Computed values

Within GGA-PBEsol, Al4N2PAs [P3m1] (on the lattice of Ga4N2PAs) is found to have a density of electronic states g(E) within roughly 0.2 eV on either side of the Fermi level of 0.074 states/eV per atom. RbAuTe2 [P4/mbm, no. 127] was studied in r2SCAN+rVV10 shifted to the HSE06 gap, where its static index of refraction (electronic only) equals 3.00, its high-frequency dielectric constant equals 9.03, its RI at 589 nm equals 4.68, its birefringence in the long-wavelength limit equals 1.025, its double refraction for 589 nm light equals 3.407 and its direct optical absorption onset E_onset at 1 μm⁻¹ equals 1.79 eV. Within HSE, K2MgSiO4 [Pca21, no. 29] is found to have a calculated band gap of 5.88 eV. Within r2SCAN with HSE06 band edges, Zn on Mg's site in antifluorite Mg2Sn [Fm-3m] (in the growth that favours it most) is found to have a formation energy E_f of the defect with charge 0 for a Fermi level at the top of the valence band of 0.47 eV. Ca(111) [Fm-3m] on top of Ca3SiO(110) [Pnma], lattice match 3 was studied in r2SCAN+rVV10 (remark: this method failed a lab check: work of separation), where its ideal work of separation (W_sep) equals 0.963 J m⁻². Experimentally, Na2CdGe2S6 (Cc) has a density of 3.128 g/cm³ (monoclinic, calculated from X-ray cell). Na2CdGe2S6 [Cc] was studied in r²SCAN, where its modulus of elasticity in shear equals 12.9 GPa, its Young's modulus equals 33.1 GPa, its Poisson ratio equals 0.29, its mass per unit volume equals 3.07 g/cm³, its B equals 25.2 GPa and its universal elastic anisotropy index equals 0.52. Within r²SCAN, Ba2AgSn6 [P-3m1, no. 164] is found to have a L* of 83, a redness (a*) of -1, a color parameter b* of 1 and a C* value in CIELAB color space of 1. Experiment gives the interface of Ge with AlAs a valence band offset of 0.93 eV (Ge's edge is the higher, 300 K). Within HSE06 with spin–orbit coupling, Ge/AlAs on GaAs(110) is found to have a ΔEv (first layer relative to the second layer) of 1.259 eV, a calculated band gap of the first layer of 0.711 eV and a calculated band gap of the second layer of 1.969 eV. InSiS3 [P-31m] (-1% biaxial strain in the (0001) plane) was studied in rVV10 (remark: without LO-TO splitting), where its top zone-centre optical mode equals 554 cm-1. Within r2SCAN with spin–orbit coupling, electrons in BaCaTe2 [R-3m] is found to have a maximum power factor divided by relaxation time at 300 K of 10 ×10¹⁰ W/(m K² s), a maximum power factor divided by relaxation time at 600 K of 29 ×10¹⁰ W/(m K² s) and a maximum power factor divided by relaxation time at 900 K of 52 ×10¹⁰ W/(m K² s). Within r2SCAN+rVV10, BiSbTe [Pnma, no. 62] is found to have a N(EF) including spin-orbit coupling of 0.05 per eV per atom. N on Se's site in monoclinic InSe [C2/m] (in the growth that favours it most) was studied in r2SCAN+rVV10 with HSE06 band edges, where its formation energy for EF in the middle of the band gap equals 2.38 eV.